Calculated properties

r2SCAN meta-GGA gives rhombohedral Ga₃ZnCo₄ (space group R3̄m) a dNN(Co–Ga) of 2.44 Å and a dNN(Co–Zn) of 2.48 Å. r2SCAN meta-GGA gives cubic PdSr₆Ba₂ (space group Fm3̄m) a dNN(Sr–Pd) of 3.03 Å and a dNN(Ba–Sr) of 4.38 Å.